DFT results

## AlInSSi (Cc, monoclinic)
DFT (LDA) results
remark: doubtful: it includes the strain energy of another functional's geometry
energy of mixing from Al2SiS and In2SiS in the I-42d structure: -9.242 meV/atom